glassy AsSeS (atomic ratio As:Se:S = 18:43:39); r2SCAN+rVV10 (remark: a learned potential made the glass); high-frequency dielectric constant 6.45; static dielectric constant 8.18
glassy Si–Y–La–Zr–O (18.3 at.% Si, 9 at.% Y, 6.5 at.% La, 2.2 at.% Zr and 64.1 at.% O); r2SCAN+rVV10 (remark: a learned potential made the glass); high-frequency dielectric constant 3.15; static dielectric constant 12.5
amorphous Ge41Se59; r2SCAN+rVV10 (remark: a learned potential made the glass); high-frequency dielectric constant 8.19; static dielectric constant 14.5
glassy GeSbTeSe (atomic ratio Ge:Sb:Te:Se = 13:17:59:11); r2SCAN+rVV10 (remark: a learned potential made the glass); high-frequency dielectric constant 20.1; static dielectric constant 44.8
glassy Hf–Zr–O (21.3 at.% Hf, 12 at.% Zr and 66.7 at.% O); r2SCAN+rVV10 (remark: a learned potential made the glass); high-frequency dielectric constant 4.54; static dielectric constant 22.2
amorphous Si42Al34Mg24 oxide; r2SCAN+rVV10 (remark: a learned potential made the glass); high-frequency dielectric constant 2.52; static dielectric constant 6.71
glassy Zr–La–Te–O (11.9 at.% Zr, 4.4 at.% La, 17.7 at.% Te and 65.9 at.% O); r2SCAN+rVV10 (remark: a learned potential made the glass); high-frequency dielectric constant 4.34; static dielectric constant 19.7
glassy InGeAsSe (atomic ratio In:Ge:As:Se = 16:19:5:60); r2SCAN+rVV10 (remark: a learned potential made the glass); high-frequency dielectric constant 8.10; static dielectric constant 15.5
glassy Si–Ca–P–Al–O (20.5 at.% Si, 6.3 at.% Ca, 5.9 at.% P, 2.1 at.% Al and 65.2 at.% O); r2SCAN+rVV10 (remark: a learned potential made the glass); high-frequency dielectric constant 2.35; static dielectric constant 5.73
glassy Al–Ca–B–O–N (27.4 at.% Al, 8 at.% Ca, 6.7 at.% B, 54.9 at.% O and 2.9 at.% N); r2SCAN+rVV10 (remark: a learned potential made the glass); high-frequency dielectric constant 2.79; static dielectric constant 8.81
amorphous Al50La30Y13Ti7 oxide; r2SCAN+rVV10 (remark: a learned potential made the glass); high-frequency dielectric constant 3.52; static dielectric constant 16.7
glassy Ti–Al–Zr–Si–O (20.3 at.% Ti, 6.2 at.% Al, 6.2 at.% Zr, 1.7 at.% Si and 65.6 at.% O); r2SCAN+rVV10 (remark: a learned potential made the glass); high-frequency dielectric constant 4.62; static dielectric constant 20.8